Simulation summary

| compound | space group | case | method | holes' deformation potential [eV] |
|---|---|---|---|---|
| Sn2SeS | Pmc21 | temperature: 900, bands: hse06, carriers: holes, doping: 19 | strained cells' levels (r2SCAN, without spin-orbit coupling) | 4.0 |